* GdTcO4I2 (I-4m2): r2SCAN+rVV10 cell volume (Z = 2) 389.9 Å³
* Ta2NiRh5 (Pbam): r2SCAN meta-GGA cell volume (Z = 2) 225.0 Å³
* rhombohedral ordered PbGe0.5Si0.5O3 (R-3): r2SCAN+rVV10 cell volume (hexagonal axes, 60 atoms) 873.6 Å³, volume per atom 14.56 Å³
* hexagonal CdZn2Se3 (P63mc): r2SCAN meta-GGA cell volume 296.3 Å³, number of formula units Z 2
* orthorhombic Hf3Co2PtGe3 (Amm2): r2SCAN meta-GGA cell volume 277.9 Å³, number of formula units Z 2
* trigonal In2GaAl3N6 (P31m): DFT (PBE) cell volume (Z = 1) 150.3 Å³
* rhombohedral Rh2Pd3 (R-3m): r2SCAN meta-GGA cell volume (hexagonal axes) 216.3 Å³, number of atoms in the cell 15, volume per atom 14.42 Å³
* Ti2MoWC2N2 (Pm): MACE-MPA-0 (machine-learned potential) cell volume 81.11 Å³, number of formula units Z 1